1. Tm6UO12 (space group R-3), interstitial H: DD-RSH-CAM (remark: further charges may be stable; 4f levels left out) trap level E<sub>t</sub> − E<sub>v</sub> (1+/0) 4.22 eV, trap depth E<sub>c</sub> − E<sub>t</sub> (1+/0) 1.08 eV, trap level E<sub>t</sub> − E<sub>v</sub> (0/1-) 4.70 eV, trap depth E<sub>c</sub> − E<sub>t</sub> (0/1-) 0.59 eV
2. CsYCdSe3 (space group Cmcm), Cd vacancy: r2SCAN+rVV10 with HSE06 band edges (remark: further charges may be stable) trap level E<sub>t</sub> − E<sub>v</sub> (2+/0) 0.27 eV, trap depth E<sub>c</sub> − E<sub>t</sub> (2+/0) 2.87 eV, trap level E<sub>t</sub> − E<sub>v</sub> (1-/2-) 1.19 eV, trap depth E<sub>c</sub> − E<sub>t</sub> (1-/2-) 1.95 eV
3. AgInTeSe (space group Cc), Ag vacancy: HSE06 hybrid DFT trap level E<sub>t</sub> − E<sub>v</sub> (0/1-) 0.04 eV, trap depth E<sub>c</sub> − E<sub>t</sub> (0/1-) 0.88 eV
4. C<sub>8</sub>H<sub>14</sub>ClGaN<sub>6</sub>S<sub>2</sub> (space group P-1), missing Cl atom: r2SCAN+rVV10 with HSE06 band edges trap level E<sub>t</sub> − E<sub>v</sub> (1+/0) 1.23 eV, trap depth E<sub>c</sub> − E<sub>t</sub> (1+/0) 1.04 eV
5. Cd4ZnTe5 (space group R3m), Sm on Cd's site, site 3a at 0 0 0: r2SCAN+rVV10 with HSE06 band edges (remark: 4f levels left out) trap level E<sub>t</sub> − E<sub>v</sub> (1+/0) 1.56 eV, trap depth E<sub>c</sub> − E<sub>t</sub> (1+/0) 0.01 eV
6. β-Ga2O3 (space group C2/m), C on O's site next to Fe on Ga's site: HSE06 hybrid DFT (remark: the host may rearrange around C_O–Fe_Ga(+6); C_O–Fe_Ga(+6) may not be converged; the host may rearrange around C_O–Fe_Ga(+5); C_O–Fe_Ga(+5) may not be converged) trap level E<sub>t</sub> − E<sub>v</sub> (6+/5+) 1.48 eV, trap depth E<sub>c</sub> − E<sub>t</sub> (6+/5+) 2.70 eV
7. Ag2ZnSiSe4 (space group I-4), Zn on Ag's site, site 2a at 0 0 0: HSE06 hybrid DFT trap level E<sub>t</sub> − E<sub>v</sub> (1+/0) 1.95 eV, trap depth E<sub>c</sub> − E<sub>t</sub> (1+/0) 0.02 eV
8. ordered Hf<sub>0.5</sub>Zr<sub>0.5</sub>O<sub>2</sub> (space group Pc), hafnium–oxygen divacancy (V<sub>Hf</sub>–V<sub>O</sub>), ordered alloy phase: r2SCAN meta-GGA (remark: v_Hf–v_O(-4) may not be converged; v_Hf–v_O(-6) may not be converged) trap level E<sub>t</sub> − E<sub>v</sub> (4-/6-) 4.70 eV
9. melt-quenched amorphous O<sub>0.6</sub>In<sub>0.4</sub>, Ru incorporated on the In site, average over sites: HSE06 hybrid DFT (remark: this method failed its lab check; a learned potential made the glass) trap level E<sub>t</sub> − E<sub>v</sub> (3+/2+) 0.51 eV, trap depth E<sub>c</sub> − E<sub>t</sub> (3+/2+) 1.61 eV, trap level E<sub>t</sub> − E<sub>v</sub> (2+/1+) 1.58 eV, trap depth E<sub>c</sub> − E<sub>t</sub> (2+/1+) 0.54 eV
10. Sc<sub>2</sub>S<sub>3</sub> (space group Fddd), P incorporated on the S sublattice, Wyck. 32h, x/a = 0.12, y/b = 0.37, z/c = 0.21: DD-RSH-CAM trap level E<sub>t</sub> − E<sub>v</sub> (3+/1+) 0.95 eV, trap depth E<sub>c</sub> − E<sub>t</sub> (3+/1+) 1.43 eV, trap level E<sub>t</sub> − E<sub>v</sub> (1+/0) 1.06 eV, trap depth E<sub>c</sub> − E<sub>t</sub> (1+/0) 1.31 eV, trap level E<sub>t</sub> − E<sub>v</sub> (0/1-) 1.07 eV, trap depth E<sub>c</sub> − E<sub>t</sub> (0/1-) 1.31 eV
11. V<sub>2</sub>O<sub>5</sub> (space group Pnma), Ti incorporated on the vanadium sublattice, Wyckoff site 4c, atomic coordinates 0.07, 0.25, 0.11: HSE06 hybrid DFT trap level E<sub>t</sub> − E<sub>v</sub> (3+/2+) 0.96 eV, trap depth E<sub>c</sub> − E<sub>t</sub> (3+/2+) 2.60 eV
12. Sr<sub>2</sub>MgSb<sub>2</sub> (space group Cmc2<sub>1</sub>), Li incorporated on the Mg sublattice: HSE06 hybrid DFT trap level E<sub>t</sub> − E<sub>v</sub> (0/1-) 0.05 eV, trap depth E<sub>c</sub> − E<sub>t</sub> (0/1-) 1.32 eV
13. BaGa2As2 (space group P21/c), N on As's site, site 4e at 0.29 0.11 0.97: HSE06 hybrid DFT trap level E<sub>t</sub> − E<sub>v</sub> (0/2-) 1.50 eV, trap depth E<sub>c</sub> − E<sub>t</sub> (0/2-) 0.23 eV
14. NdMoO<sub>4</sub>Br (space group P-1), missing Nd atom, Wyckoff position 2i (0.14, 0.13, 0.73): HSE06 hybrid DFT (remark: 4f levels left out) trap level E<sub>t</sub> − E<sub>v</sub> (1+/1-) 0.54 eV, trap depth E<sub>c</sub> − E<sub>t</sub> (1+/1-) 2.52 eV, trap level E<sub>t</sub> − E<sub>v</sub> (1-/2-) 1.58 eV, trap depth E<sub>c</sub> − E<sub>t</sub> (1-/2-) 1.49 eV, trap level E<sub>t</sub> − E<sub>v</sub> (2-/3-) 1.74 eV, trap depth E<sub>c</sub> − E<sub>t</sub> (2-/3-) 1.32 eV
15. laurionite-type Pb(OH)I, missing O atom: DD-RSH-CAM trap level E<sub>t</sub> − E<sub>v</sub> (2+/0) 1.64 eV, trap depth E<sub>c</sub> − E<sub>t</sub> (2+/0) 2.59 eV, trap level E<sub>t</sub> − E<sub>v</sub> (0/2-) 3.71 eV, trap depth E<sub>c</sub> − E<sub>t</sub> (0/2-) 0.52 eV
16. Cu2MgGeTe4 (space group I-42m), Cu vacancy: HSE06 hybrid DFT trap level E<sub>t</sub> − E<sub>v</sub> (0/1-) 0.05 eV, trap depth E<sub>c</sub> − E<sub>t</sub> (0/1-) 0.83 eV
17. Ti<sub>2</sub>Pt<sub>2</sub>SnSi (space group Pm), C incorporated on the Si sublattice, Wyckoff position 1a (0.25, 0, 0.24): HSE06 hybrid DFT (remark: further charges may be stable) trap level E<sub>t</sub> − E<sub>v</sub> (0/2-) 0.86 eV, trap depth E<sub>c</sub> − E<sub>t</sub> (0/2-) 0.58 eV, trap level E<sub>t</sub> − E<sub>v</sub> (2-/3-) 1.09 eV, trap depth E<sub>c</sub> − E<sub>t</sub> (2-/3-) 0.34 eV
18. 3C-SiC, Sr incorporated on the Si sublattice: HSE06 hybrid DFT trap level E<sub>t</sub> − E<sub>v</sub> (1-/2-) 2.09 eV, trap depth E<sub>c</sub> − E<sub>t</sub> (1-/2-) 0.14 eV
19. Cu<sub>2</sub>ZnGeSe<sub>2</sub>S<sub>2</sub> (space group Pmn2<sub>1</sub>), missing Cu atom: r2SCAN with HSE06 band edges trap level E<sub>t</sub> − E<sub>v</sub> (0/1-) 0.06 eV, trap depth E<sub>c</sub> − E<sub>t</sub> (0/1-) 1.40 eV
20. CaSc2O4 (space group Cmcm), F on O's site, site 4c at 0 0.45 0.25: HSE06 hybrid DFT (remark: further charges may be stable) trap level E<sub>t</sub> − E<sub>v</sub> (1+/0) 4.46 eV, trap depth E<sub>c</sub> − E<sub>t</sub> (1+/0) 0.03 eV
21. CaBi<sub>6</sub>V<sub>4</sub>O<sub>20</sub> (space group P-1), missing vanadium atom, Wyckoff position 2i (0.06, 0.27, 0.76): DD-RSH-CAM trap level E<sub>t</sub> − E<sub>v</sub> (1-/2-) 2.49 eV, trap depth E<sub>c</sub> − E<sub>t</sub> (1-/2-) 2.47 eV, trap level E<sub>t</sub> − E<sub>v</sub> (2-/5-) 2.58 eV, trap depth E<sub>c</sub> − E<sub>t</sub> (2-/5-) 2.37 eV
22. beta-Li3TaO4 (space group C2/c), Li vacancy, site 8f at 0.19 0.12 0.89: r2SCAN with HSE06 band edges trap level E<sub>t</sub> − E<sub>v</sub> (0/1-) 1.30 eV, trap depth E<sub>c</sub> − E<sub>t</sub> (0/1-) 4.91 eV
23. Mg<sub>2</sub>CdTe<sub>3</sub> (space group Cc), Cd on the Te site, Wyckoff position 4a (0.37, 0.09, 0.12): DD-RSH-CAM trap level E<sub>t</sub> − E<sub>v</sub> (2+/1+) 1.70 eV, trap depth E<sub>c</sub> − E<sub>t</sub> (2+/1+) 1.60 eV, trap level E<sub>t</sub> − E<sub>v</sub> (1+/0) 1.78 eV, trap depth E<sub>c</sub> − E<sub>t</sub> (1+/0) 1.52 eV, trap level E<sub>t</sub> − E<sub>v</sub> (0/1-) 2.64 eV, trap depth E<sub>c</sub> − E<sub>t</sub> (0/1-) 0.66 eV
24. wurtzite GaN, As–C complex (As<sub>N</sub>–C<sub>Ga</sub>): r2SCAN meta-GGA (remark: As_N–C_Ga(+5) may not be converged; As_N–C_Ga can rearrange into a lower defect) trap level E<sub>t</sub> − E<sub>v</sub> (5+/3+) -0.43 eV